{"formula": "Ruddlesden-Popper dibarium stannate", "case": "+1.6% axial strain along [001] at fixed cross-section", "xc": "GGA-PBEsol", "energy relative to the unstrained cell [meV/atom]": 2.241, "uniaxial stress, positive in tension [GPa]": 2.974}
{"formula": "F4HgRb2", "sg": "I4/mmm", "xc": "r2SCAN+rVV10", "density [g/cm³]": 5.26, "energy above competing phases [meV/atom]": 12, "cohesive energy [eV/atom]": 3.26}
{"formula": "Br2Fr2I4Po", "sg": "I4/mmm", "xc": "HSE06", "calculated band gap [eV]": 2.33}
{"formula": "NaBrO2 (sodium bromite)", "sg": "P21/c", "xc": "r²SCAN", "density [g/cm³]": 3.31, "energy above competing phases [meV/atom]": 331, "cohesive energy [eV/atom]": 2.61}
{"formula": "C2CaLiN", "sg": "Cmc21", "xc": "GGA-PBEsol", "energy of formation [eV/atom]": -0.36}
{"formula": "CuV2O6", "sg": "Cmmm", "xc": "r²SCAN", "energy of formation [eV/atom]": -2.07}
{"formula": "RhPtNiAl3", "sg": "P4mm", "xc": "GGA-PBEsol", "phonon-limited resistivity at 300 K [μΩ cm]": 13.3}
{"formula": "Na4O7P2", "sg": "P1", "xc": "r²SCAN", "energy of formation [eV/atom]": -2.39, "experiment": "Na4O7P2 (rhombic, P212121): formation enthalpy = -3166 kJ/mol (298 K)"}